Computed values

When S on the Te site in scandium palladium telluride (ScPd5Te) in P4/mmm (sublattice concentration 1/4) is calculated with r2SCAN, the density of states within about 0.4 eV of the Fermi energy is 0.357 states/eV per atom.

When Ga3Li3SSe5 in Cm is calculated with PBEsol+D3, the density of states within about 0.4 eV of the Fermi energy is 0.451 states/eV per atom.

We ran BEEF-vdW on Al substituting for Sc (site 2 of 3) in Sc5SeS5 in P-1 (1 in 15) and found that its density of states within about 0.4 eV of the Fermi energy is 0.409 states/eV per atom.

When cobalt nickel germanide (Co6NiGe4) in P3m1 is calculated with vdW-DF2, the density of states within about 0.4 eV of the Fermi energy is 1.011 states/eV per atom, the degree of spin polarisation around EF is -32.17 % and the highest spin magnetic moment among all atomic sites is 1.058 μ_B.

When niobium gallium carbide (Nb10Ga6C) in P-31m is calculated with r2SCAN, the density of states within about 0.4 eV of the Fermi energy is 0.533 states/eV per atom.

We ran PBEsol+SOC on CoAgPtNiAl4 in Pmmm (1 + 1 superlattice) and found that its density of states within about 0.4 eV of the Fermi energy is 0.440 states/eV per atom, its highest spin magnetic moment among all atomic sites is 0.348 μ_B and its max. abs. orbital moment on a single atom is 0.021 μ_B.

We ran WC on ZrScRh10 in C2/m and found that its density of states within about 0.4 eV of the Fermi energy is 1.152 states/eV per atom.

We ran LDA on hafnium zirconium niobium sulfide (HfZrNb2S8) in C2/m and found that its density of states within about 0.4 eV of the Fermi energy is 0.370 states/eV per atom.

We ran PBEsol on F on the O site in lanthanum copper oxide (LaCuO3) in R-3c (sublattice concentration 1/24) and found that its density of states within about 0.4 eV of the Fermi energy is 0.268 states/eV per atom.

We ran r2SCAN on Al on the Sn site (5-fold site) in strontium rhodium tin antimonide (Sr2Rh4Sn3Sb) in C222 (sublattice concentration 1/9) and found that its density of states within about 0.4 eV of the Fermi energy is 0.506 states/eV per atom.

When Sn on the Al site in intermetallic Ti2Co4GaAl in P4/mmm (sublattice concentration 1/4) is calculated with BEEF-vdW, the density of states within about 0.4 eV of the Fermi energy is 0.499 states/eV per atom, the degree of spin polarisation around EF is 54.32 %, the total spin moment per cell is 9.002 μ_B and the highest spin magnetic moment among all atomic sites is 0.774 μ_B.

When zirconium vanadium cobalt silicide (ZrVCoSi2) in I-4m2 is calculated with r²SCAN+rVV10, the density of states within about 0.4 eV of the Fermi energy is 0.508 states/eV per atom, the degree of spin polarisation around EF is 42.66 % and the highest spin magnetic moment among all atomic sites is 1.412 μ_B.

We ran BEEF-vdW on PtLa6Se3S2 in P-1 and found that its density of states within about 0.4 eV of the Fermi energy is 0.718 states/eV per atom.

When barium palladium tin antimonide (Ba2Pd4SnSb3) in P-4m2 is calculated with PBEsol, the density of states within about 0.4 eV of the Fermi energy is 0.518 states/eV per atom.

When osmium gallium oxide (OsGaO4) in P21/c is calculated with LAK, the density of states within about 0.4 eV of the Fermi energy is 0.493 states/eV per atom.

We ran vdW-DF3-opt2 on W3HfS6Te2 in P3m1 and found that its density of states within about 0.4 eV of the Fermi energy is 0.182 states/eV per atom.